Calculated properties

At the r²SCAN with HSE06 band edges level, the Ti_Ta defect in wolframite-type ScTaO4 [No. 13] (remark: further charges may be stable) shows a transition level (3+/+) above E_v of 0.71 eV, a transition level (3+/+) below E_c of 5.09 eV, an acceptor level (0/-) above E_v of 1.12 eV, an acceptor level (0/-) below E_c of 4.68 eV, a double acceptor level (-/2-) above E_v of 5.17 eV and a double acceptor level (-/2-) below E_c of 0.63 eV.
At the r²SCAN shifted to the HSE06 gap level, Ca3Ga2P4 [No. 58] shows a n_a(589 nm) of 3.12, an index of refraction along b at a wavelength of 589 nm of 3.39 and a refractive index n in the crystallographic c direction at λ = 589 nm of 3.35.
According to r²SCAN, Sc3HfAu4 [No. 166] has a formation energy per atom of -0.74 eV per atom.
At the r²SCAN+rVV10 level, Na2BaPuBr8 [No. 10] shows an electron DOS effective mass of 9.1 m₀, a N_C (300 K) of 6.9e+20 cm⁻³, an energy difference from the first conduction band to the next with the same spin of 0.19 eV, a separation between the spin-up and spin-down conduction band minima of 1.16 eV, an effective mass of a hole (m*_h) of 1.5 m₀ and a DOS effective mass m*_DOS (holes) of 3.4 m₀.